formula; space group; system; theory; remark; result
NbMo2C; Cmcm; on the lattice of NbV2C; PET-MAD-S 1.6 (machine-learned potential); -; lowest zone-centre optic mode frequency (negative when imaginary) 149.1 cm-1
inverse Heusler Mn2RuSn; -; -; DFT (r2SCAN); -; lowest zone-centre optic mode frequency (negative when imaginary) 147.2 cm-1
Mg3ZnSTeSe2; Amm2; -; vdW-DF2; -; lowest zone-centre optic mode frequency (negative when imaginary) 46.32 cm-1
La3CuSnSe7; P63; +1.2% biaxial strain in the (0001) plane; DFT (PBEsol); -; "lowest zone-centre optic mode frequency (negative when imaginary) 43.15 cm-1; one-third of the trace of the high-frequency dielectric tensor 9.711; polarization-averaged long-wavelength refractive index 3.116"
SnMg3O4; P-4m2; -; hybrid DFT (HSE06); -; lowest zone-centre optic mode frequency (negative when imaginary) -162.1 cm-1
Ti3WCu2; P4/mmm; -; DFT (PBEsol); -; lowest zone-centre optic mode frequency (negative when imaginary) 101.3 cm-1
Pb4CGe3; P3m1; -; hybrid DFT (HSE06); -; lowest zone-centre optic mode frequency (negative when imaginary) 14.75 cm-1
PbSiS2Se2; C2; -; DFT (PBEsol); -; "lowest zone-centre optic mode frequency (negative when imaginary) 37.68 cm-1; directionally averaged lattice thermal conductivity κ_L at room temperature 0.802 W/(m K); directionally averaged lattice thermal conductivity at room temperature without isotope scattering 0.809 W/(m K)"
Mg4Cd2TeSe5; P1; +2% uniaxial strain along [001], other dimensions held; DFT (PBEsol); -; "lowest zone-centre optic mode frequency (negative when imaginary) 41.21 cm-1; one-third of the trace of the high-frequency dielectric tensor 5.722; polarization-averaged long-wavelength refractive index 2.392"
VPt5; Cmmm; -; SevenNet-0 (machine-learned potential); -; lowest zone-centre optic mode frequency (negative when imaginary) 58.17 cm-1
BiAsTe; C2/m; at 1 GPa; rev-vdW-DF2; -; lowest zone-centre optic mode frequency (negative when imaginary) -46.43 cm-1
HgZn3Se4; P3m1; -; Stillinger-Weber (force field); -; lowest zone-centre optic mode frequency (negative when imaginary) 39.03 cm-1
27R-SiC; R3m; uniaxial strain ∥ [1-100]: -3%; DFT (r2SCAN); -; lowest zone-centre optic mode frequency (negative when imaginary) 101.4 cm-1
Bi2SO6; Ccce; -; DFT (r2SCAN); -; "lowest zone-centre optic mode frequency (negative when imaginary) -37.46 cm-1; one-third of the trace of the high-frequency dielectric tensor 4.801; polarization-averaged long-wavelength refractive index 2.191"
infinite-layer SrCuO2; -; -1.6% equibiaxial strain in (001); PET-OMAD-S (machine-learned potential); -; lowest zone-centre optic mode frequency (negative when imaginary) 153.2 cm-1
ZrSnPtS6; P3m1; -; r²SCAN+rVV10; -; lowest zone-centre optic mode frequency (negative when imaginary) 24.42 cm-1
In3AlP2Sb2; Pmm2; -; DFT (PBEsol); -; "lowest zone-centre optic mode frequency (negative when imaginary) 32.93 cm-1; directionally averaged lattice thermal conductivity κ_L at room temperature 8.546 W/(m K); directionally averaged lattice thermal conductivity at room temperature without isotope scattering 8.579 W/(m K)"
AgGa3As2Se2; P-4m2; -; hybrid DFT (HSE06); -; lowest zone-centre optic mode frequency (negative when imaginary) 36.84 cm-1
SbRh3; Pm-3m; -1.2% biaxial strain in the (001) plane; PET-OMat-S (machine-learned potential); -; lowest zone-centre optic mode frequency (negative when imaginary) 115.1 cm-1
MgMn6Se5Te2; R3m; -; MACE-MPA-0 (machine-learned potential); not the ground state; lowest zone-centre optic mode frequency (negative when imaginary) 21.27 cm-1
Ga2Al3P2Sb3; R3m; -; DFT-LDA; -; lowest zone-centre optic mode frequency (negative when imaginary) 34.68 cm-1
FePt2Ni; P4/mmm; +1% biaxial strain in the (001) plane, other dimensions held; hybrid DFT (HSE06); -; lowest zone-centre optic mode frequency (negative when imaginary) 99.77 cm-1
rock-salt ScN; Fm-3m; -3% equibiaxial strain in (110); DFT (PBEsol); -; lowest zone-centre optic mode frequency (negative when imaginary) 298.1 cm-1
HfTe2S; P21/m; -; rVV10; -; lowest zone-centre optic mode frequency (negative when imaginary) 49.53 cm-1
La3Au3SbP2H3; R3; -; PET-OMAD-S (machine-learned potential); -; lowest zone-centre optic mode frequency (negative when imaginary) 56.54 cm-1
cubic CaGeO3 perovskite; -; -; DFT (r2SCAN); -; lowest zone-centre optic mode frequency (negative when imaginary) 134.5 cm-1
GaInAsSb; P3m1; -0.75% biaxial strain in the (11-20) plane; DFT (r2SCAN); -; lowest zone-centre optic mode frequency (negative when imaginary) 27.03 cm-1
PtTiTe3S; P3m1; lattice fixed to that of PtPdTe3S; rVV10; -; lowest zone-centre optic mode frequency (negative when imaginary) 46.32 cm-1
Cs5F4Br; C2/m; -; PET-MAD-S 1.6 (machine-learned potential); -; lowest zone-centre optic mode frequency (negative when imaginary) 31.25 cm-1
Ta2TiSi3C6; P3m1; -; DFT (r2SCAN); -; lowest zone-centre optic mode frequency (negative when imaginary) 51.43 cm-1
CaS2; C2/c; -; hybrid DFT (HSE06); -; lowest zone-centre optic mode frequency (negative when imaginary) 90.20 cm-1
SbF3; Ama2; at a pressure of 1 GPa; rVV10; doubtful: it relaxed to a cell whose proportions differ from the given one's by over 8%; lowest zone-centre optic mode frequency (negative when imaginary) 62.25 cm-1